First-principles data

Task: estimate the r²SCAN-L result for Pt3Au5 (#65).
Answer: unit cell volume 273.5 Å³ and number of atoms in the cell 16

Q: What does GGA-PBEsol give for Al8C3Si3 (#8)?
A: The cell volume is 416.1 Å³, the number of atoms in the cell is 28 and the volume per atom is 14.86 Å³.

Q: What does PET-OMat-S (machine-learned potential) give for B2 CuZr?
A: The cell volume V is 34.80 Å³ and the number of formula units Z is 1.

Task: estimate the GGA-PBE result for ZrTi3Si2Ge2 (#25).
Answer: conventional cell volume 131.6 Å³, number of formula units Z 1 and volume per atom 16.44 Å³

Task: estimate the r²SCAN result for Cu2ZnO2 (#152).
Answer: conventional cell volume 181.6 Å³ and number of atoms in the cell 15

Task: estimate the r²SCAN result for Rb5Nb12O32 (#10).
Answer: unit cell volume 768.3 Å³, number of atoms in the cell 49 and volume per atom 15.68 Å³

Q: What does GGA-PBEsol give for Pb5SnS5Se (#6)?
A: The conventional cell volume is 308.5 Å³, the number of formula units Z is 1 and the volume per atom is 25.71 Å³.

Task: estimate the MACE-MPA-0 (machine-learned potential) result for YSc2InC (#123).
Answer: unit-cell volume (5 atoms) 101.9 Å³

Q: What does r²SCAN+rVV10 give for Cs3Pb2I2Cl5 (#139)?
A: The cell volume V (24 atoms) is 945.1 Å³ and the volume per atom is 39.38 Å³.

Q: What does SCAN+rVV10 give for CdSnGeO4 (#26)?
A: The unit cell volume is 182.2 Å³ and the number of formula units Z is 2.

Q: What does revTPSS give for FeCo5Ga2 (#123)?
A: The unit cell volume (Z = 1) is 88.88 Å³.

Task: estimate the LDA result for AuCu3As2 (#115).
Answer: unit cell volume 88.33 Å³ and number of atoms in the cell 6

Q: What does MACE-MPA-0 (machine-learned potential) give for Pd5O8 (F-43m)?
A: The conventional cell volume (52 atoms) is 698.4 Å³.

Q: What does GGA-PBEsol give for Cd3ZnSe4 (R3m)?
A: The volume of the conventional unit cell (hexagonal axes) is 639.3 Å³ and the number of formula units Z is 3.

Q: What does r²SCAN+rVV10 give for MnSnF6 (#2) (remark: not the ground state; doubtful: it relaxed to a cell whose proportions differ from the given one's by over 8%)?
A: The cell volume V is 108.1 Å³ and the number of formula units Z is 1.

Q: What does r²SCAN give for W6O15N (#6)?
A: The unit-cell volume (Z = 1) is 293.9 Å³.